F-43m GaN(100) on I-42m Cu2CdGeTe4(001) was studied in r²SCAN+rVV10 with HSE06 band edges, where its valence offset (film less substrate) equals -2.43 eV and its conduction offset (film less substrate) equals 0.05 eV.